Formula, Symmetry, Theory, Result
KAuH2Cl8, "P-1, No. 2", r²SCAN+rVV10, in-plane electron mass 10 m_e; electron DOS effective mass 11 m_e; effective conduction band density of states (300 K) 8.8e+20 cm⁻³; E_CB2 − E_CB1 1.12 eV; hole effective mass 5.2 m_e; in-plane hole effective mass 4.4 m_e
YBiS3, "P21/m, No. 11", r²SCAN+rVV10, in-plane electron mass 0.51 m_e; electron DOS effective mass 0.88 m_e; effective conduction band density of states (300 K) 2.1e+19 cm⁻³; E_CB2 − E_CB1 0.08 eV; hole effective mass 0.75 m_e; in-plane hole effective mass 0.68 m_e
MnSnOCl2, Cmcm, r²SCAN+U+rVV10, in-plane electron mass 0.56 m_e; electron DOS effective mass 1.0 m_e; effective conduction band density of states (300 K) 2.7e+19 cm⁻³; E(next same-spin CB) − E(lowest CB) 0.05 eV; hole effective mass 1.8 m_e; in-plane hole effective mass 1.6 m_e
C6H18N2O10Te2V2, "P21/c, No. 14", r²SCAN+U+rVV10, in-plane electron mass 8.8 m_e; electron DOS effective mass 13 m_e; effective conduction band density of states (300 K) 1.1e+21 cm⁻³; E_CB2 − E_CB1 0.00 eV; hole effective mass 6.1 m_e; in-plane hole effective mass 4.0 m_e
VCl2F, C2/m, r²SCAN+U+rVV10, in-plane electron mass 6.3 m_e; electron DOS effective mass 7.9 m_e; effective conduction band density of states (300 K) 5.6e+20 cm⁻³; E(next same-spin CB) − E(lowest CB) 0.03 eV; hole effective mass 12 m_e; in-plane hole effective mass 9.7 m_e
Cu2TiS3, P21/m, r²SCAN+rVV10, in-plane electron mass 0.89 m_e; electron DOS effective mass 2.0 m_e; effective conduction band density of states (300 K) 7.1e+19 cm⁻³; E_CB2 − E_CB1 0.03 eV; hole effective mass 1.3 m_e; in-plane hole effective mass 0.90 m_e
palladium diselenide, "P21/c, No. 14", r²SCAN+rVV10, in-plane electron mass 0.37 m_e; electron DOS effective mass 1.2 m_e; effective conduction band density of states (300 K) 3.1e+19 cm⁻³; E_CB2 − E_CB1 0.46 eV; hole effective mass 0.77 m_e; in-plane hole effective mass 2.4 m_e
HfSeS, P21/m, r²SCAN+rVV10, in-plane electron mass 0.53 m_e; electron DOS effective mass 1.6 m_e; effective conduction band density of states (300 K) 5e+19 cm⁻³; E_CB2 − E_CB1 0.00 eV; hole effective mass 0.61 m_e; in-plane hole effective mass 0.84 m_e
Rh2Te2IBr, "Cm, No. 8", r²SCAN+rVV10, in-plane electron mass 0.37 m_e; electron DOS effective mass 1.2 m_e; effective conduction band density of states (300 K) 3.3e+19 cm⁻³; E_CB2 − E_CB1 0.32 eV; hole effective mass 0.99 m_e; in-plane hole effective mass 1.5 m_e
In3SbSe6, "P21/m, No. 11", r²SCAN+rVV10, in-plane electron mass 0.51 m_e; electron DOS effective mass 1.3 m_e; effective conduction band density of states (300 K) 3.8e+19 cm⁻³; E_CB2 − E_CB1 0.00 eV; hole effective mass 0.77 m_e; in-plane hole effective mass 0.75 m_e
AuO, "C2/m, No. 12", r²SCAN+rVV10, in-plane electron mass 0.93 m_e; electron DOS effective mass 3.4 m_e; effective conduction band density of states (300 K) 1.6e+20 cm⁻³; E_CB2 − E_CB1 3.71 eV; hole effective mass 0.87 m_e; in-plane hole effective mass 0.61 m_e
CuVO(SeO3)2, P21/c, r²SCAN+rVV10, in-plane electron mass 9.1 m_e; electron DOS effective mass 9.0 m_e; effective conduction band density of states (300 K) 6.8e+20 cm⁻³; E(next same-spin CB) − E(lowest CB) 0.00 eV; hole effective mass 14 m_e; in-plane hole effective mass 9.4 m_e
LiInP2Se6, "C2, No. 5", r²SCAN+rVV10, in-plane electron mass 0.22 m_e; electron DOS effective mass 0.31 m_e; effective conduction band density of states (300 K) 4.3e+18 cm⁻³; E_CB2 − E_CB1 1.10 eV; hole effective mass 0.76 m_e; in-plane hole effective mass 0.55 m_e
MgMnCl6, "C2, No. 5", r²SCAN+U+rVV10, in-plane electron mass 3.9 m_e; electron DOS effective mass 2.1 m_e; effective conduction band density of states (300 K) 7.4e+19 cm⁻³; E(next same-spin CB) − E(lowest CB) 0.15 eV; absolute energy difference between the majority- and minority-spin conduction band edges 1.79 eV; hole effective mass 2.7 m_e
KH2ICl8, "P-1, No. 2", r²SCAN+rVV10, in-plane electron mass 1.0 m_e; electron DOS effective mass 4.3 m_e; effective conduction band density of states (300 K) 2.2e+20 cm⁻³; E_CB2 − E_CB1 0.23 eV; hole effective mass 1.7 m_e; in-plane hole effective mass 2.1 m_e
AuAsAt, "P-1, No. 2", r²SCAN+rVV10, in-plane electron mass 0.53 m_e; electron DOS effective mass 1.6 m_e; effective conduction band density of states (300 K) 4.9e+19 cm⁻³; E_CB2 − E_CB1 0.92 eV; hole effective mass 0.48 m_e; in-plane hole effective mass 0.40 m_e
Pd2S3, "Cmcm, No. 63", r²SCAN+rVV10, in-plane electron mass 0.72 m_e; electron DOS effective mass 2.5 m_e; effective conduction band density of states (300 K) 1e+20 cm⁻³; E_CB2 − E_CB1 0.00 eV; hole effective mass 0.48 m_e; in-plane hole effective mass 0.34 m_e